* RbTe2O6 (Fd-3m): r2SCAN lightness (L*) 32, a* value 52, CIELAB b* 22, chroma in the CIE L*a*b* colour space 56